DFT results

Calculations on C6H5ClN6 (Pc) with r2SCAN + SOC yield a r2SCAN band gap with spin-orbit coupling of 3.26 eV. With PBEsol + SOC, we obtain for Sn1 Te1 Zr1 (P4/nmm) a highest phonon energy ħω_max of 27 meV. With PBEsol, we obtain for Ca1 S2 Sc1 (P63/mmc) a compression modulus of 82 GPa. With r2SCAN with HSE06 band edges, we obtain for silicon-site aluminum in Mg1 Na2 O12 Si5 (P2/c) (crystallographic site 2f, (x, y, z) = (0.5, 0.85, 0.25)) (remark: further charges may be stable) a number of unpaired electrons in the 0 charge state of 1 and a number of unpaired electrons in the -1 charge state of 0.00. Experimentally, PbTe (Fm-3m) has a surface ionisation energy of 5 eV (photoemission threshold). With HSE06, we obtain for the (100) facet of rock salt PbTe (PbTe termination above PbTe, from the bulk band edges) a valence band maximum below the vacuum level of 4.90 eV. With r2SCAN+U, we obtain for Mn3CrO6 (R-3) a μ0M of 1.70 T. Calculations on a neutral oxygen interstitial defect in Mg1 N1 Zr3 (Pmmm) (vs. pure elements, 30 atoms/cell) with HSE06 (remark: doubtful: it includes the strain energy of another functional's geometry) yield an energy of formation of -4.69 eV. With r2SCAN, we obtain for Pd3 Pt1 Si4 Zr2 (P-4m2) a density of states within about 0.2 eV of the Fermi energy of 0.399 states/eV per atom, a Hill shear modulus of 52.80 GPa, an E_Hill of 143.5 GPa, a c11 of 243.6 GPa, a c12 of 123.5 GPa and a c13 of 138.7 GPa. With PET-MAD-S 1.6 (machine-learned potential), we obtain for B7P2N3Sb2 (R3m) (remark: without LO-TO splitting) a highest phonon wavenumber at q = 0 (without LO–TO splitting) of 1197 1/cm. Calculations on MnTiSe4 (C2/m) with r2SCAN+rVV10 yield a magnetic moment of 0.51 μ_B/atom. Calculations on Be1 Cs1 F6 Gd1 (P21/m) with r2SCAN shifted to the HSE06 gap yield a refractive index at 589 nm for light polarized almost perpendicular to the bc plane of 1.47, an index of refraction at 589 nm for light polarized 8° from the c-axis of 1.47 and a refractive index along the b axis at 589 nm of 1.48. With r2SCAN, we obtain for Cu1 O4 W1 (P-1) (at 300 kelvin) a κL of 5.5 W/(m K), an isotopically pure lattice thermal conductivity of 5.5 W/(m K), a κL at 100 nm grain size of 3.5 W/(m K), a thermal diffusivity α (lattice only) of 2.5 mm²/s, a volumetric heat capacity at constant volume of 2.17 MJ/(m³ K) and a heat-capacity-weighted anharmonic phonon linewidth as a percentage of frequency of 2.1. Calculations on Ga2 S1 Si1 (I-42d) (+2% uniaxial strain parallel to [100]) with PBEsol (remark: doubtful) yield a static dielectric constant ε0 of 15.9. With r2SCAN, we obtain for C1 Ge3 Si2 (Cm) ((001)-plane biaxial strain: -2%) a unit-cell edge length a of 12.03 Å, a cell parameter along the b axis of 3.555 Å, a c lattice constant of 5.274 Å, a theoretical density of 4.638 g cm⁻³, a mean nearest-neighbor separation of 2.119 Å and a shortest C nearest-neighbour distance of 1.998 Å. With r2SCAN, we obtain for Ru3 W1 (P-6m2) (at 600 kelvin) a median speed of heat-carrying phonons along the lowest-κ direction of 1.7 km s⁻¹ and a median relaxation time of heat-carrying phonons along the lowest-κ direction of 5.7 ps. Calculations on Cs3 Rb1 Sn2 Zn2 (Pm) with r2SCAN yield an electron effective mass of 0.90 mₑ. With r2SCAN, we obtain for Zr4AgC3 (P63/mmc) a real permittivity ε′ at 633 nm of 1.5 and a dielectric loss factor ε″ at 633 nm wavelength of 15. With HSE06 + SOC, we obtain for Pb1 Po1 (Fm-3m) an undoped Seebeck coefficient at 300 K of 65 uV/K, an undoped Seebeck coefficient at 600 K of 55 uV/K and an undoped Seebeck coefficient at 900 K of 40 uV/K. With r2SCAN, we obtain for Cu6ScO8 (Fm-3m) a Curie-Weiss temperature θCW of -138 K. With r2SCAN, we obtain for Li3 Se6 Tb2 Y1 (C2/m) (remark: 4f levels left out) a convex hull distance ΔE_hull of 0.0 meV atom⁻¹ and a theoretical density of 5.35 g cm⁻³. With r2SCAN, we obtain for SrBiO2(NO3) (Cm) (remark: signs depend on the cell's orientation) a piezoelectric strain tensor component d31 of -0.7 pC/N, a piezoelectric strain tensor component d32 of 1.3 pC/N, a piezoelectric strain tensor component d33 of 1.6 pC/N and a piezoelectric strain tensor component d35 of 0.7 pC/N. With r2SCAN, we obtain for AcSbO2Se (Cmcm) a convex hull distance ΔE_hull of 0.0 meV atom⁻¹, an atomization energy per atom of 5.12 eV/atom, a theoretical density of 7.71 g cm⁻³ and a spin-orbit-corrected formation energy per atom of -2.254 eV/atom. Calculations on Cr1 N4 Sr1 Zr2 (Cmcm) with r2SCAN yield a principal component of the electric field gradient at the strontium site of -4.71 ×10²¹ V/m², an EFG asymmetry parameter η at the Sr site of 0.59, a magnitude of CQ(Sr) of 34.7 MHz, a highest ν_NQR(Sr) of 5.62 MHz, a principal component of the electric field gradient at the chromium site of -2.94 ×10²¹ V/m² and an EFG asymmetry parameter η at the Cr site of 0.12. With r2SCAN + SOC, we obtain for free carriers (electrons) in Na4 O5 Te1 (P-1) a 900 K Seebeck coefficient when doped to 1e+18 carriers per cubic centimeter of -540 uV/K, a 900 K Seebeck coefficient when doped to 1e+19 carriers per cubic centimeter of -343 uV/K and a 900 K Seebeck coefficient when doped to 1e+20 carriers per cubic centimeter of -161 uV/K. Calculations on the molybdenum self-interstitial in Mo1 O3 (Pna21) (optimal growth conditions for forming the defect) with r2SCAN with HSE06 band edges (remark: further charges may be stable) yield a formation energy with the Fermi level at midgap of -2.80 eV. Calculations on Ca1 Cu2 S2 (P-3m1) with r2SCAN yield a theoretical density of 4.49 g cm⁻³, a ΔE vs. competing phases of 17 meV atom⁻¹ and an atomization energy per atom of 4.26 eV/atom. Calculations on S12 Sn5 Sr3 (Ia-3d) with r2SCAN+rVV10 yield a nearest-neighbour bond length d(Sn–S) of 2.42 Å and a nearest-neighbour bond length d(Sr–S) of 3.08 Å. With HSE06, we obtain for D022 VNi3 (I4/mmm) (+1.6% uniaxial strain parallel to [001]) a lowest q = 0 optical phonon frequency ν_opt (minus sign if imaginary) of 197.8 1/cm. Calculations on Ir2 Sc3 Zn3 (P-62m) with r2SCAN yield a spectral width of the hyperbolic regime of 0.00 eV and an average interband ε₂ between 800 and 2500 nm of 48. Calculations on In3Ga2As3Sb2 (Imm2) (+1.5% uniaxial strain along [010]) with TM yield an elastic strain energy of 1.309 meV atom⁻¹ and a uniaxial stress (+ tensile, − compressive) of 0.918 GPa. With HSE06, we obtain for a defect pair of the silicon vacancy and an oxygen interstitial defect in beta-Si3N4 (remark: v_Si–O_i(-2) can rearrange into a lower defect; v_Si–O_i can rearrange into a lower defect; v_Si can rearrange into a lower defect) a pair binding energy (positive means attraction) for (V_Si-O_i)^2- from V_Si^2- + O_i^0 of 1.58 eV. Calculations on BaHfAs2O8 (P-3) with r2SCAN (remark: doubtful) yield a harmonic average of the effective mass of holes over crystal directions of 2.087 mₑ.